| Compound | Space group | Method | Unit cell volume [Å³] | Number of formula units Z |
|---|---|---|---|---|
| tetragonal Al$_4$CoFe$_3$ | P4/mmm | PBEsol | 91.55 | 1 |